Calculated properties

* Mg2CdZn2O5 (R3m): SevenNet-0+D3(BJ) (machine-learned potential) unit cell volume (hexagonal axes) 387.1 Å³, number of formula units Z 3, volume per atom 12.90 Å³
* YZrBi (P4/nmm): DFT-PBEsol volume of the conventional unit cell (Z = 2) 154.4 Å³
* NbTiO4 (I-4m2): SevenNet-0 (machine-learned potential) cell volume V (12 atoms) 152.1 Å³
* MnPd3O8 (R-3m): DFT-HSE06 cell volume (hexagonal axes) 443.2 Å³, number of formula units Z 3